DFT results

[EAM (force field)] W₂Ta (space group Cmcm, no. 63): unit cell volume (Z = 4) = 197.5 Å³
[DFT-LDA] CaV₂O₆ (space group C2/m, no. 12): unit cell volume (18 atoms) = 208.9 Å³, volume per atom = 11.61 Å³
[r2SCAN meta-GGA] Fe₂NiIrPt (space group Cm, no. 8): unit cell volume = 131.2 Å³, number of formula units Z = 2
[PET-OMAD-S (machine-learned potential)] CaCd₂Sb₂ (space group P3̄m1, no. 164): unit cell volume (5 atoms) = 139.1 Å³, volume per atom = 27.83 Å³
[r2SCAN meta-GGA] NaPd₃Si₂ (space group P6/mmm, no. 191): unit cell volume (Z = 1) = 100.6 Å³
[PET-OMat-S (machine-learned potential)] IrNi₃ (space group R3̄m, no. 166): unit cell volume (hexagonal axes) = 144.6 Å³, number of formula units Z = 3, volume per atom = 12.05 Å³
[DFT (PBEsol)] HfSiO₄ (space group F4̄3m, no. 216): unit cell volume = 554.7 Å³, number of formula units Z = 4
[r2SCAN+rVV10] YbY₂Se₄ (space group Pnma, no. 62): unit cell volume (Z = 4) = 730.5 Å³
[PET-OMat-S (machine-learned potential)] Co5Ag6Ni (space group P3m1): unit cell volume (12 atoms) = 173.2 Å³
[r2SCAN+rVV10] AgSbTe (space group Pnma, no. 62): unit cell volume (Z = 4) = 391.2 Å³
[r2SCAN meta-GGA] Y₄NiAu₃Pb₄ (space group P4̄3m, no. 215): unit cell volume (Z = 1) = 303.4 Å³
[r2SCAN+rVV10] C₄H₁₃NO₆P₂Zn (space group P1̄, no. 2): unit cell volume (54 atoms) = 482.8 Å³, volume per atom = 8.940 Å³
[r2SCAN meta-GGA] CsSrF₃ (space group Pm3̄m, no. 221): unit cell volume = 108.9 Å³, number of atoms in the cell = 5, volume per atom = 21.79 Å³
[DFT (PBEsol)] SiSn (space group Fm-3m): unit cell volume (8 atoms) = 174.1 Å³, volume per atom = 21.76 Å³
[DFT (PBE)] ordered In₀.₂₅Ga₀.₆₂₅Al₀.₁₂₅N (space group P3m1, no. 156): unit cell volume = 202.5 Å³, number of atoms in the cell = 16
[r2SCAN meta-GGA] Ni₂Al₂Si (space group P3̄m1, no. 164): unit cell volume (5 atoms) = 64.60 Å³
[r2SCAN+rVV10] C₁₀H₁₇Cl₅ORuS₂ (space group P1̄, no. 2): unit cell volume = 835.2 Å³, number of formula units Z = 2, volume per atom = 11.60 Å³
[optPBE-vdW] PoTeCl₂ (space group C2/m, no. 12): unit cell volume (Z = 4) = 502.7 Å³, volume per atom = 31.42 Å³
[optB88-vdW] half-Heusler TiCoAs (space group F4̄3m, no. 216): unit cell volume (12 atoms) = 177.6 Å³
[PET-OMAD-S (machine-learned potential)] In₃GaSb₂P₂ (space group Cmm2, no. 35): unit cell volume = 451.7 Å³, number of formula units Z = 2
[DFT (PBE)] HoHfTa₃C₅ (space group Cm, no. 8): unit cell volume (Z = 2) = 242.4 Å³
[r2SCAN meta-GGA] La₂MoN₃ (space group C2/m, no. 12): unit cell volume = 382.6 Å³, number of atoms in the cell = 24
[r2SCAN meta-GGA] Co₂GaAl (space group Fm3̄m, no. 225): unit cell volume = 181.8 Å³, number of formula units Z = 4, volume per atom = 11.36 Å³
[HSE06 hybrid DFT] hcp Cr (space group P63/mmc): unit cell volume (2 atoms) = 23.03 Å³
[DFT-LDA] CuAuCdSnTe4 (space group I-4): unit cell volume (Z = 2) = 475.2 Å³
[BLYP] W₅Mo (space group P4/mmm, no. 123): unit cell volume (6 atoms) = 99.96 Å³, volume per atom = 16.66 Å³
[SevenNet-l3i5 (machine-learned potential)] Ir2Ni (space group Immm): unit cell volume = 80.59 Å³, number of formula units Z = 2, volume per atom = 13.43 Å³
[r2SCAN meta-GGA] AgCu2In5 (space group Cm): unit cell volume = 329.8 Å³, number of atoms in the cell = 16
[r2SCAN+SOC] Cu₃Si₂ (space group R3̄m, no. 166): unit cell volume (hexagonal axes) = 183.0 Å³, number of formula units Z = 3, volume per atom = 12.20 Å³
[EAM (force field)] Co₃PdNi₄ (space group Cm, no. 8): unit cell volume (16 atoms) = 185.4 Å³
[EAM (force field)] CoAg (space group P4mm, no. 99): unit cell volume (6 atoms) = 85.49 Å³, volume per atom = 14.25 Å³
[SCAN] MgGeAs₂ (space group P3m1, no. 156): unit cell volume = 100.4 Å³, number of atoms in the cell = 4, volume per atom = 25.09 Å³